We ran r2SCAN meta-GGA on K2SnO3 (Pnma) (at 300 K) and found that its median heat-carrier speed in the most thermally conductive direction is 2.4 km s⁻¹ and its median heat-carrier lifetime in the most thermally conductive direction is 0.78 ps. We ran r2SCAN+rVV10 on InYSe3 (No. 160) (at 300 kelvin) and found that its median group velocity of heat-carrying phonons along the direction of lowest thermal conductivity is 1.2 km s⁻¹ and its κ-weighted median phonon lifetime for transport along the least conductive direction is 46 ps. When Sc2(CN2)3 (R-3c) (at 300 K) is calculated with r2SCAN meta-GGA, the median group velocity vg of the heat carriers is 3.2 km s⁻¹. When NaVS2O8 (No. 12) (at 300 kelvin) is calculated with r2SCAN+U, the median group velocity of heat-carrying phonons along the direction of lowest thermal conductivity is 1.4 km s⁻¹. When CdErCsTe3 (No. 63) (at 300 kelvin) is calculated with r2SCAN+rVV10, the median heat-carrier speed in the most thermally conductive direction is 1.1 km s⁻¹ and the median heat-carrier lifetime in the most thermally conductive direction is 12 ps. When CrCl3 (No. 12) (at 300 kelvin) is calculated with r2SCAN+U+rVV10, the median heat-carrier speed in the most thermally conductive direction is 2.4 km s⁻¹ and the median heat-carrier lifetime in the most thermally conductive direction is 9.7 ps. We ran r2SCAN+U on Ga4Mn3LaO12 (No. 204) (at 600 kelvin) and found that its median group velocity vg of the heat carriers is 3.8 km s⁻¹. We ran r2SCAN meta-GGA on PbCuP2O7 (P21/c) (at 600 K) and found that its median group velocity of heat-carrying phonons along the direction of lowest thermal conductivity is 1.1 km s⁻¹ and its κ-weighted median phonon lifetime for transport along the least conductive direction is 3.6 ps.